Ti2Fe2CoIrAl2 (space group P-4m2)
functional: r2SCAN
calculated least direct gap with spin-orbit coupling: 0.22 eV